First-principles data

Task: estimate the r²SCAN+rVV10 result for PbMg2As2 (P-3m1, no. 164).
Answer: elastic shear modulus 36 GPa and Young's modulus E 90 GPa

Q: What does r2SCAN give for Na3IrO4 (Cmmm)?
A: The elastic shear modulus is 52.7 GPa, the Young's modulus E is 132 GPa, the Poisson's ratio ν is 0.25, the volumetric mass density is 5.84 g/cm^3, the modulus of hydrostatic compression is 84.5 GPa and the universal elastic anisotropy index is 0.62.